Computed values

* monoclinic As2BaO6 in C2/c, absolute temperature 300 K: DFT-r2SCAN median group velocity of heat-carrying phonons along the direction of highest thermal conductivity 2.0 km/s, median heat-carrier lifetime in the most thermally conductive direction 7.9 ps
* Ba3Sc2H2O5 in I4/mmm, at 600 K: DFT-r2SCAN median phonon group velocity (heat-carrying modes, minimum-κ direction) 2.2 km/s, median lifetime of heat-carrying phonons along the direction of lowest thermal conductivity 35 ps
* rhombohedral HgIn4P4S in R3m, absolute temperature 600 K: r2SCAN+rVV10 median group velocity of heat-carrying phonons along the direction of highest thermal conductivity 1.4 km/s, median heat-carrier lifetime in the most thermally conductive direction 6.2 ps
* monoclinic NdS6Yb3 in P21/m, absolute temperature 600 K: r2SCAN+rVV10 median group velocity of heat-carrying phonons along the direction of highest thermal conductivity 1.4 km/s, median heat-carrier lifetime in the most thermally conductive direction 5.7 ps
* orthorhombic As2Sr2Zn in Cmc21, absolute temperature 600 K: r2SCAN+rVV10 median group velocity of heat-carrying phonons along the direction of highest thermal conductivity 1.9 km/s, median heat-carrier lifetime in the most thermally conductive direction 3.4 ps
* Ta2PdSe2S4 in C2/m, at 600 K: r2SCAN+rVV10 median group velocity of heat-carrying phonons along the direction of highest thermal conductivity 2.8 km/s, median heat-carrier lifetime in the most thermally conductive direction 13 ps
* PtGeS3 in C2/m, at 300 K: r2SCAN+rVV10 median group velocity of heat-carrying phonons along the direction of highest thermal conductivity 2.9 km/s, median heat-carrier lifetime in the most thermally conductive direction 26 ps
* α-Ga4GeO8, absolute temperature 600 K: DFT-r2SCAN median group velocity of heat-carrying phonons along the direction of highest thermal conductivity 2.8 km/s, median heat-carrier lifetime in the most thermally conductive direction 3.4 ps
* tetragonal BCa3N3 in P4/mmm, absolute temperature 300 K: DFT-r2SCAN median phonon group velocity (heat-carrying modes, minimum-κ direction) 2.6 km/s, median lifetime of heat-carrying phonons along the direction of lowest thermal conductivity 6.6 ps
* Sr2Ag(BO3)2 in C2/m, at 300 K: DFT-r2SCAN median group velocity of heat-carrying phonons along the direction of highest thermal conductivity 2.1 km/s, median heat-carrier lifetime in the most thermally conductive direction 5.5 ps
* tetragonal AsMnNa in P4/nmm, absolute temperature 600 K: DFT-r2SCAN median phonon group velocity (heat-carrying modes, minimum-κ direction) 1.5 km/s, median lifetime of heat-carrying phonons along the direction of lowest thermal conductivity 5.7 ps
* rhombohedral KLuO2 in R-3m, absolute temperature 300 K: DFT-r2SCAN median phonon group velocity (heat-carrying modes, minimum-κ direction) 2.2 km/s, median lifetime of heat-carrying phonons along the direction of lowest thermal conductivity 15 ps